First-principles data

r²SCAN run on ordered ScMg0.5Zn0.5Rh2 (R-3m, #166) finished: real permittivity ε′ at 633 nm = -5.1, imaginary part of the dielectric function at 633 nm = 14